Within r²SCAN+rVV10, TlCu2SnBr8 [P-1] is found to have an energy above the convex hull of 54 meV atom⁻¹, an E_coh of 2.77 eV per atom, a crystallographic density D_x of 4.93 g/cm3 and a spin-orbit-corrected formation energy per atom of -0.590 eV per atom.